According to vdW-DF2, monoclinic tetraboron carbide [Cm] (remark: in the model cell's axes, which needn't be the real crystal's) has a C11 of 498 GPa, a C12 of 79.3 GPa, a C13 of 82.8 GPa, a C33 of 532 GPa, a C44 of 214 GPa and a C66 of 186 GPa.

According to r²SCAN, YCu3S3 [P-31m] (at 300 K) has a phonon frequency below which 50% of the heat is carried for a grain size of 100 nm of 46 cm^-1 and a phonon frequency below which 90% of the heat is carried for a grain size of 100 nm of 101 cm^-1.

At the r²SCAN+rVV10 shifted to the HSE06 gap level, Ba2PaSb3 [C2/m] shows a calculated energy difference ΔE (absorption onset minus band gap) of 0.16 eV, an optical absorption edge at 10 μm⁻¹ (direct transitions only) of 1.25 eV, a direct optical absorption coefficient α at λ = 589 nm of 38 per μm and a photovoltaic efficiency limit of a 0.5 μm film from direct optical transitions of 27.1 %.

At the r²SCAN level, monoclinic francium mercury fluoride (FrHgF4) [C2/c] shows an electron effective mass for density of states calculations of 15 mₑ, an electron effective density of states (Nc) at 300 K of 1.4e+21 cm⁻³, a separation between the lowest conduction band and the next one of the same spin of 0.00 eV, an effective mass of a hole (m*_h) of 5.5 mₑ, a valence band DOS mass of 9.2 mₑ and a valence band effective density of states N_v at 300 K of 7e+20 cm⁻³.